First-principles data

HSE06 predicts that tetragonal InP₂O₄Br (space group #123) has a cell volume (8 atoms) of 102.5 Å³. GGA-PBEsol gives SrCaF4 (space group P4/mmm) a unit cell volume (6 atoms) of 87.49 Å³ and a volume per atom of 14.58 Å³. HSE06 predicts that orthorhombic MgSrGe (space group #62) has a cell volume of 310.3 Å³ and a number of atoms in the cell of 12. r²SCAN+rVV10 gives triclinic Bi₂Ni₃S₂ (space group #1) a cell volume V of 130.2 Å³ and a number of formula units Z of 1. GFN1-xTB (tight binding) gives Mo2SSe3 (space group P3m1) (remark: doubtful: it relaxed to a cell whose proportions differ from the given one's by over 8%) a unit cell volume of 117.6 Å³ and a number of formula units Z of 1. r²SCAN gives rhombohedral BaCN₂ (space group #166) a cell volume (hexagonal axes, Z = 3) of 245.6 Å³. r²SCAN gives trigonal NpU₂Rb₃O₉ (space group #164) a unit cell volume (15 atoms) of 243.3 Å³. r²SCAN gives tetragonal AlIr₂ZrSr (space group #119) a unit cell volume of 209.8 Å³, a number of formula units Z of 2 and a volume per atom of 20.98 Å³. HSE06 gives rhombohedral Ir₂Sc₄Li (space group #166) a volume of the unit cell (hexagonal axes) of 401.1 Å³ and a number of formula units Z of 3. GGA-PBE predicts that triclinic PtCuF₆ (space group #2) has a unit cell volume of 211.5 Å³, a number of atoms in the cell of 16 and a volume per atom of 13.22 Å³. r²SCAN predicts that rhombohedral Zr₅SrRa₄O₁₅ (space group #166) has a unit cell volume (hexagonal axes) of 1132 Å³ and a number of atoms in the cell of 75. r²SCAN+rVV10 gives cubic NiScP (space group #216) a volume of the conventional unit cell (12 atoms) of 178.9 Å³ and a volume per atom of 14.91 Å³. r²SCAN predicts that monoclinic SnPdAg₂ (space group #6) has a unit-cell volume (8 atoms) of 142.3 Å³. r²SCAN predicts that monoclinic Al₉Ag₂Cu₄ (space group #5) has a unit cell volume of 439.1 Å³, a number of formula units Z of 2 and a volume per atom of 14.64 Å³. SevenNet-0 (machine-learned potential) predicts that rhombohedral NbScSrBaO₆ (space group #146) has a volume of the unit cell (hexagonal axes) of 421.1 Å³ and a number of atoms in the cell of 30. optB86b-vdW gives MgPd2 (space group Fd-3m) a cell volume V of 405.3 Å³, a number of formula units Z of 8 and a volume per atom of 16.89 Å³.